Calculated properties

ScPtGa (space group Pnma)
functional: r²SCAN
volume of the conventional unit cell (Z = 4): 207.1 Å³

CsNa2P (space group Pmmn)
functional: HSE06
volume of the conventional unit cell (8 atoms): 255.9 Å³

WCu (space group Pm-3m)
functional: EAM (force field)
unit cell volume (Z = 1): 28.05 Å³

Ta3TiMo5 (space group Cm)
functional: r²SCAN
unit cell volume: 295.5 Å³
number of atoms in the cell: 18
volume per atom: 16.42 Å³